When Sn₂CoLa₃ (space group Pnma) is calculated with r2SCAN, the heat of formation is -0.65 eV atom⁻¹.
When TaGe2 (space group Pnma) is calculated with r2SCAN+SOC, the calculated band-gap energy is 0.00 eV. When TaGe2 (phase not stated) is measured, the band gap is 0 eV (metallic, no gap).
When the 119Sn Mössbauer spectrum of NbFeSn2 (space group I4mm) is calculated with r2SCAN, the site-averaged isomer shift δIS (CaSnO₃ or SnO₂ reference) is 1.89 mm/s.
When ZnSrSi (space group P6₃/mmc) is calculated with r2SCAN, the resistivity ρa at T = 300 K is 55 uOhm cm and the electrical resistivity along the c axis at 300 K is 240 uOhm cm.
We ran r2SCAN on OsKF₈ (space group P4/nmm) and found that its magnetic moment is 0.00 μB/atom.
When free holes in InP₅ (space group Pmc2₁) is calculated with HSE06 + spin-orbit coupling, the (S²σ/τ)_max at T = 300 K is 13 ×10¹⁰ W/(m K² s), the (S²σ/τ)_max at T = 600 K is 28 ×10¹⁰ W/(m K² s) and the (S²σ/τ)_max at T = 900 K is 41 ×10¹⁰ W/(m K² s).
We ran r2SCAN on dysprosium diselenide (DySe₂) (space group P4/nmm) and found that its plasma energy ħω_p is 5.47 eV, its root mean square (RMS) electron velocity on the Fermi surface is 14.0 ×10⁵ m/s, its electrical resistivity times electron MFP is 23.1 ×10⁻¹⁶ Ω m², its minimum plasma energy ħω_p is 0.26 eV, its max. plasma freq. is 6.69 eV and its ρλ product along the best axis is 15.4 ×10⁻¹⁶ Ω m².
We ran r2SCAN on the FeRuTaSc (110) surface (space group F4̄3m) (6.6 Å film) (remark: doubtful) and found that its specific surface energy is 2.26 J/m^2.